DFT results

| crystal | symmetry | theory | result |
|---|---|---|---|
| Ca12Cu6In | Im-3 | r²SCAN | lightness (L*) 84; colour parameter a* -6; CIELAB yellow-blue coordinate b* 12; colour coordinate C* (CIELAB) 13 |
| Cu5Au6Ga | P2/m | r²SCAN | lightness (L*) 85; colour parameter a* 3; CIELAB yellow-blue coordinate b* 13; colour coordinate C* (CIELAB) 13 |
| Ti2Ni-type Mg$_{2}$Pd | - | r²SCAN | lightness (L*) 85; colour parameter a* 2; colour coordinate C* (CIELAB) 8 |
| monoclinic Pt$_{2}$Cu$_{5}$Au$_{2}$ | #12 | r²SCAN | lightness (L*) 82; colour parameter a* 1; CIELAB yellow-blue coordinate b* 5; colour coordinate C* (CIELAB) 5 |
| tetragonal YHf$_{4}$Zn$_{5}$ | #123 | r²SCAN | lightness (L*) 79; colour parameter a* 0.00; CIELAB yellow-blue coordinate b* 2; colour coordinate C* (CIELAB) 2 |
| Cd6RhO8 | Fm-3m | r²SCAN | lightness (L*) 50; colour parameter a* -1; CIELAB yellow-blue coordinate b* -2; colour coordinate C* (CIELAB) 2 |
| hexagonal Hf$_{6}$CuIn$_{2}$ | #189 | r²SCAN | lightness (L*) 79; colour parameter a* -1; CIELAB yellow-blue coordinate b* 6; colour coordinate C* (CIELAB) 6 |
| orthorhombic Sr$_{2}$Pd$_{2}$Ga | #43 | r²SCAN | lightness (L*) 79; colour parameter a* -2; CIELAB yellow-blue coordinate b* 13; colour coordinate C* (CIELAB) 13 |
| tetragonal Au$_{12}$In$_{3}$Al | #123 | r²SCAN | lightness (L*) 86; colour parameter a* 1; CIELAB yellow-blue coordinate b* 8; colour coordinate C* (CIELAB) 8 |
| cubic CuS$_{2}$ | #205 | r²SCAN | lightness (L*) 41; colour parameter a* -1; CIELAB yellow-blue coordinate b* -28; colour coordinate C* (CIELAB) 28 |
| hexagonal LaFe$_{2}$Ni$_{3}$ | #191 | r²SCAN | lightness (L*) 81; colour parameter a* 1; CIELAB yellow-blue coordinate b* -2; colour coordinate C* (CIELAB) 2 |
| monoclinic YAu$_{9}$Zn$_{3}$ | #12 | r²SCAN | lightness (L*) 87; colour parameter a* 1; CIELAB yellow-blue coordinate b* 10; colour coordinate C* (CIELAB) 10 |
| La₈Ir₃AuTe₄ | R3̄m | r2SCAN+rVV10 | lightness (L*) 65; colour parameter a* -2; CIELAB yellow-blue coordinate b* -10; colour coordinate C* (CIELAB) 10 |
| orthorhombic HfNi$_{2}$Pt | #63 | r²SCAN | lightness (L*) 81; colour parameter a* 0.00; CIELAB yellow-blue coordinate b* 1; colour coordinate C* (CIELAB) 1 |
| tetragonal Mg$_{2}$PtGa$_{8}$ | #123 | r²SCAN | lightness (L*) 91; colour parameter a* -1; CIELAB yellow-blue coordinate b* 0.00; colour coordinate C* (CIELAB) 1 |
| cubic MgPtAuIn | #216 | r²SCAN | lightness (L*) 86; colour parameter a* -6; CIELAB yellow-blue coordinate b* -2; colour coordinate C* (CIELAB) 7 |
| tetragonal Sr$_{2}$MgZn$_{4}$Sn$_{3}$ | #115 | r²SCAN | lightness (L*) 79; colour parameter a* 1; CIELAB yellow-blue coordinate b* 0.00; colour coordinate C* (CIELAB) 1 |
| tetragonal Ce$_{2}$Ni$_{3}$BeSi$_{4}$ | #115 | r²SCAN | lightness (L*) 74; colour parameter a* 1; CIELAB yellow-blue coordinate b* 4; colour coordinate C* (CIELAB) 4 |
| Y4SnBiSe2 | P2/m | r2SCAN+rVV10 | lightness (L*) 67; colour parameter a* -1; CIELAB yellow-blue coordinate b* -2; colour coordinate C* (CIELAB) 2 |
| BaAu5In | R-3m | r²SCAN | lightness (L*) 80; colour parameter a* 3; CIELAB yellow-blue coordinate b* 8; colour coordinate C* (CIELAB) 9 |